Calculated properties

According to PBEsol+SOC, NbCo₄Pt (No. 216) has a net magnetic moment μ of 0.74 Bohr magnetons per atom.